Calculated properties

hexagonal yttrium oxysulphide, H in an interstitial position, optimal growth conditions for forming the defect by r2SCAN with HSE06 band edges (remark: further charges may be stable) -> formation energy at the VBM for charge state +1 -0.44 eV, formation energy at the VBM for charge state -1 3.98 eV
ReBa2LiN4 (P21/m, monoclinic), La substitutional on Ba, Wyckoff 2e, fractional coordinates (0.76, 0.25, 0.95), defect formation energy minimized over allowed chemical potentials by r2SCAN with HSE06 band edges (remark: further charges may be stable) -> formation energy at the VBM for charge state +1 -2.41 eV
Cd2SeS (P3m1, trigonal), Li substitutional on Cd, 1a (0, 0, 0), allowed μ_i giving the lowest defect ΔH_f by r2SCAN+rVV10 with HSE06 band edges -> formation energy at the VBM for charge state +1 1.32 eV, formation energy at the VBM for charge state 0 1.12 eV, formation energy at the VBM for charge state -1 1.24 eV
Hf2ZrPt4Sb4 (I-42m), Hf vacancy, in the growth that favours it most by r2SCAN with HSE06 band edges -> formation energy at the VBM for charge state 0 3.37 eV, formation energy at the VBM for charge state -1 3.56 eV, formation energy at the VBM for charge state -2 3.92 eV, formation energy at the VBM for charge state -3 4.45 eV, formation energy at the VBM for charge state -4 5.16 eV
T-yttrium tantalate, Ta self-interstitial, optimal growth conditions for forming the defect by r2SCAN with HSE06 band edges (remark: further charges may be stable) -> formation energy at the VBM for charge state +5 -13.02 eV, formation energy at the VBM for charge state +4 -10.23 eV, formation energy at the VBM for charge state +3 -7.16 eV, formation energy at the VBM for charge state +2 -3.30 eV, formation energy at the VBM for charge state +1 0.46 eV, formation energy at the VBM for charge state 0 5.16 eV
C-type lutetia, Lu self-interstitial, optimal growth conditions for forming the defect by r2SCAN with HSE06 band edges (remark: further charges may be stable) -> formation energy at the VBM for charge state +3 -7.75 eV, formation energy at the VBM for charge state +2 -3.95 eV, formation energy at the VBM for charge state +1 0.47 eV, formation energy at the VBM for charge state 0 5.79 eV
MgCu2SiS4 (Pmn21, orthorhombic), Al substitutional on Si, optimal growth conditions for forming the defect by r2SCAN with HSE06 band edges -> formation energy at the VBM for charge state 0 1.26 eV, formation energy at the VBM for charge state -1 1.47 eV
AlGaN2 (I-42d, tetragonal), Si substitutional on Al, optimal growth conditions for forming the defect by r2SCAN with HSE06 band edges -> formation energy at the VBM for charge state +1 -2.65 eV, formation energy at the VBM for charge state 0 1.53 eV
Cd3O2S (Cc, monoclinic), O self-interstitial, optimal growth conditions for forming the defect by r2SCAN with HSE06 band edges -> formation energy at the VBM for charge state +2 1.22 eV, formation energy at the VBM for charge state +1 1.38 eV, formation energy at the VBM for charge state 0 2.05 eV
AlIn2Sb3 (I-4m2, tetragonal), Mn substitutional on In, optimal growth conditions for forming the defect by r2SCAN+rVV10 with HSE06 band edges -> formation energy at the VBM for charge state -2 2.76 eV
Sr3TeS2 (Immm, orthorhombic), H in an interstitial position, optimal growth conditions for forming the defect by r2SCAN+rVV10 with HSE06 band edges -> formation energy at the VBM for charge state +1 0.46 eV, formation energy at the VBM for charge state 0 2.38 eV, formation energy at the VBM for charge state -1 3.23 eV
clinopyroxene magnesium metagermanate (C2/c, monoclinic), Ge-on-Mg antisite, Wyckoff 4e, fractional coordinates (0, 0.09, 0.25), defect formation energy minimized over allowed chemical potentials by r2SCAN with HSE06 band edges (remark: further charges may be stable) -> formation energy at the VBM for charge state +2 -4.47 eV, formation energy at the VBM for charge state +1 -0.98 eV, formation energy at the VBM for charge state 0 2.25 eV